{"compound": "CsCrV2O7", "space_group": "P2/c", "system": "at 300 K", "method": "r2SCAN+U", "size of cubic forces relative to harmonic forces in per cent for classical thermal motion": 14, "four-phonon share of heat-carrying phonon scattering in per cent": 7, "tunnelling contribution as a percentage of thermal conductivity": 8}